First-principles data

* boron monoselenide (space group R-3m): r2SCAN+D4 unit cell volume (hexagonal axes) 195.6 Å³, number of formula units Z 6
* Au5Sn (space group R32): revTPSS conventional cell volume (hexagonal axes) 320.6 Å³, number of formula units Z 3
* Ba3HfZr2P6 (space group C2/m): vdW-DF3-opt1 unit cell volume (24 atoms) 578.9 Å³
* CoRuAl2 (space group Fm-3m): r2SCAN conventional cell volume 198.4 Å³, number of atoms in the cell 16
* C4H15B11Br6Sn (space group P-1): r2SCAN+rVV10 volume of the unit cell 989.6 Å³, number of atoms in the cell 74
* InGaPSb (space group R3m): PET-OMAD-S (machine-learned potential) unit-cell volume (hexagonal axes) 645.3 Å³, number of atoms in the cell 24, volume per atom 26.89 Å³
* Nb3O4N2 (space group I4/mcm): r2SCAN unit cell volume (36 atoms) 445.3 Å³
* ZrTaAg (space group P4/nmm): EAM (force field) volume of the conventional unit cell 117.2 Å³, number of formula units Z 2, volume per atom 19.53 Å³
* Sm2Hg2W3O12(SO4) (space group P1): r2SCAN+rVV10 unit cell volume (Z = 1) 342.2 Å³, volume per atom 14.26 Å³
* LaLiF4 (space group P4/mmm): WC conventional cell volume 83.73 Å³, number of formula units Z 1
* AlCr3VS8 (space group R3m): r2SCAN cell volume V (hexagonal axes) 711.4 Å³, number of atoms in the cell 39
* C14 NbCo2 (space group P63/mmc): r2SCAN cell volume 157.1 Å³, number of formula units Z 4
* YCrRh6 (space group P4/mmm): LDA cell volume V (Z = 1) 112.6 Å³, volume per atom 14.07 Å³
* Ba2GaSn4 (space group P21/m): r2SCAN cell volume (14 atoms) 483.4 Å³
* Si2MoWO10 (space group P-1): HSE06 unit cell volume (14 atoms) 178.8 Å³
* Ag3Cu3Sn2 (space group Pmm2): MACE-MPA-0 (machine-learned potential) cell volume (8 atoms) 136.7 Å³
* ScGa2InN4 (space group Cmmm): PBEsol unit cell volume 173.4 Å³, number of formula units Z 2
* CsHSe (space group R3m): PBEsol unit cell volume (hexagonal axes) 290.3 Å³, number of atoms in the cell 9
* Mn2Co (space group Cmcm): r2SCAN volume of the unit cell (Z = 4) 148.8 Å³
* manganese tribromide (space group C2/m): r2SCAN volume of the conventional unit cell 470.6 Å³, number of formula units Z 4
* BaYMn4P4 (space group P4/mmm): SevenNet-l3i5 (machine-learned potential) unit cell volume (10 atoms) 165.1 Å³, volume per atom 16.51 Å³
* Ti3Ni (space group Pm-3n): EAM (force field) conventional cell volume (Z = 2) 129.3 Å³
* Sr2PaO4 (space group Pbam): r2SCAN volume of the conventional unit cell 231.8 Å³, number of atoms in the cell 14
* Sr4Bi2O (space group I4/mmm): PBEsol unit-cell volume (Z = 2) 430.8 Å³